Simulation summary

Rb (No. 70) was studied in MS2 (remark: doubtful: it includes the strain energy of another functional's geometry), where its ΔE vs. BCC equals 62.94 meV atom⁻¹.